Simulation summary

crystal  space group  method  shortest distance from Zr to its first shell of neighbours [Å]  longest distance from Zr to its first shell of neighbours [Å]
HfZrMo4O16  C2/m  PBEsol  2.068  2.087